Calculated properties

[r²SCAN] VFe6Al (space group P4/mmm): interband part of Im ε(ω) at a photon energy of 3 eV = 18, interband part of Im ε(ω) at a photon energy of 5 eV = 6.7
[r²SCAN] Ba2Sb (space group I4/mmm): T_c (μ* = 0.10) = 0.16 K, T_c (μ* = 0.16) = 0.00 K
[BLYP] ordered Mg0.5Zn0.5S(110) surface (space group I-42d), film 9.8 angstroms in thickness: calculated E_gap = 3.1 eV
[r²SCAN+rVV10] Sr3P4 (space group Fdd2), at 600 K: third- to second-order force ratio F_3/F_2 in percent at classical thermal displacements = 29, four-phonon percentage of the total scattering rate of heat-carrying phonons = 9, Wigner coherence term as a percentage of total κ_L = 14
[r²SCAN+rVV10] CsRbNpS3 (space group C2/c): modulus of the Np atomic spin moment with SO coupling = 2.70 μB, total spin magnetic moment with spin-orbit coupling = 2.88 μB per formula unit
[MVS] ferroelectric rubidium dihydrogen phosphate, neutral point defect V_Rb, supercell size: 32 atoms: total magnetization of the cell = 1 μB, largest single-site spin moment (m_max) = 0.207 μB
[r²SCAN+rVV10 with HSE06 band edges] NaCl-type ThSe(100) deposited on cubic ScF3(100) (remark: this method failed a lab check: a barrier's change between two metals on one substrate): Schottky barrier height for electrons = 1.20 eV, Schottky barrier height for holes = 7.60 eV
[HSE] NaTlTcBr6 (space group P-31c): calculated E_gap = 2.0 eV
[r²SCAN+rVV10] Cu2MgSiTe4 (space group I-42m), at T = 300 K: Λ_median of heat-carrying phonons = 110 nm, median speed of heat-carrying phonons = 1.9 km s⁻¹, thermal-conductivity-weighted median phonon lifetime = 52 ps
[r²SCAN+rVV10 shifted to the HSE06 gap] KCuInCl6 (space group C2): threshold energy for direct absorption of 1 per micrometer = 3.09 eV, calculated onset–gap separation (E_onset − E_gap) = 0.16 eV, threshold energy for direct absorption of 10 per micrometer = 3.98 eV, 589 nm absorption coefficient due to k-conserving transitions = 0.00 per μm, ideal PCE at 0.5 μm absorber thickness (direct transitions only) = 1.4 %
[r²SCAN+rVV10] C2H9Cl2N5 (space group P21/c): ΔE(VB1–VB2) = 0.00 eV
[r²SCAN] La2PtIn8 (space group P4/mmm): reflectivity at 450 nm = 61 %, reflectivity at 550 nm = 68 %, reflectivity at 633 nm = 68 %, reflectivity at 650 nm = 67 %